Calculated properties

Task: estimate the TM result for In2SbTe (space group P4/mmm).
Answer: cell volume V 111.8 Å³ and number of formula units Z 1

Task: estimate the PET-MAD-S 1.6 (machine-learned potential) result for ZrAgAl2 (space group No. 123).
Answer: cell volume V 70.38 Å³ and number of formula units Z 1

Task: estimate the rVV10 result for fluorite-type lutetium dihydride.
Answer: cell volume V 128.0 Å³ and number of atoms in the cell 12

Task: estimate the r²SCAN result for Ba3RuO5 (space group No. 123).
Answer: cell volume V 149.9 Å³ and number of formula units Z 1

Task: estimate the HSE06 result for zircon-type hafnium silicate.
Answer: cell volume V (Z = 4) 255.9 Å³

Q: What does LDA give for hexagonal GaTe (space group P63/mmc)?
A: The cell volume V is 230.0 Å³ and the number of atoms in the cell is 8.

Task: estimate the HSE12s result for Ag2CuAuGa8 (space group No. 139).
Answer: cell volume V 450.0 Å³, number of formula units Z 2 and volume per atom 18.75 Å³

Task: estimate the r²SCAN result for Ce2CuO4 (space group No. 139).
Answer: cell volume V (Z = 2) 186.9 Å³

Task: estimate the r²SCAN result for LiCeMgHg (space group No. 129).
Answer: cell volume V 194.6 Å³, number of formula units Z 2 and volume per atom 24.32 Å³

Task: estimate the PBEsol result for ScPdSn (space group No. 216).
Answer: cell volume V (Z = 4) 253.1 Å³ and volume per atom 21.09 Å³

Q: What does r²SCAN give for Ba2Rh2In (space group No. 15)?
A: The cell volume V is 538.6 Å³, the number of atoms in the cell is 20 and the volume per atom is 26.93 Å³.

Task: estimate the PBEsol result for Na3NbSe4 (space group No. 217).
Answer: cell volume V 398.7 Å³ and number of formula units Z 2

Q: What does r²SCAN give for Cs2PdHgBr6 (space group No. 139)?
A: The cell volume V (Z = 2) is 696.3 Å³ and the volume per atom is 34.82 Å³.

Task: estimate the PET-MAD-S 1.6 (machine-learned potential) result for YInSc2N4 (space group No. 25).
Answer: cell volume V 100.1 Å³ and number of formula units Z 1

Q: What does PBEsol give for Cu2ScAlO4 (space group No. 164)?
A: The cell volume V is 90.21 Å³ and the number of formula units Z is 1.

Task: estimate the SevenNet-0 (machine-learned potential) result for PbHg2SeTe2 (space group No. 156).
Answer: cell volume V 226.2 Å³, number of atoms in the cell 6 and volume per atom 37.70 Å³